First-principles data

HfTa2Nb2C5 (C2/m) | PBEsol | unit cell volume (Z = 2): 223.8 Å³
Nb₂VB₆ (R3̄m, rhombohedral) | PBEsol | unit cell volume (hexagonal axes): 234.6 Å³ | number of formula units Z: 3 | volume per atom: 8.689 Å³
LiOsWO₆ (P3̄1c, trigonal) | r²SCAN | unit cell volume: 186.7 Å³ | number of formula units Z: 2
perovskite CaMnO₃ (Pnma, orthorhombic) | revPBE (remark: not the ground state) | unit cell volume: 216.8 Å³ | number of atoms in the cell: 20 | volume per atom: 10.84 Å³